Q: What does AM05 give for tetragonal GaGeV4 (P4/mmm, No. 123)?
A: The conventional cell volume is 80.09 Å³, the number of formula units Z is 1 and the volume per atom is 13.35 Å³.

Q: What does revTPSS give for α′-Ag3In (Pm-3m)?
A: The unit cell volume is 70.83 Å³, the number of atoms in the cell is 4 and the volume per atom is 17.71 Å³.

Task: estimate the DFT (r2SCAN) result for B2 ClNa.
Answer: unit-cell volume 41.42 Å³, number of atoms in the cell 2 and volume per atom 20.71 Å³

Q: What does DFT (r2SCAN) give for SnSi4C5 (Imm2)?
A: The conventional cell volume is 226.2 Å³, the number of atoms in the cell is 20 and the volume per atom is 11.31 Å³.